Calculated properties

[r²SCAN] Al3Ni2Y [P6/mmm]: field gradient Vzz (Ni) = -1.62 ×10²¹ V/m², field gradient's asymmetry (Ni) = 0.41, quadrupole coupling size (Ni) = 6.33 MHz, highest NQR line (Ni) = 3.26 MHz
[r2SCAN+rVV10] Ce2H2I3Cl [P3m1]: field gradient Vzz (Cl) = -0.57 ×10²¹ V/m², field gradient's asymmetry (Cl) = 0.08, quadrupole coupling size (Cl) = 1.14 MHz, highest NQR line (Cl) = 0.569 MHz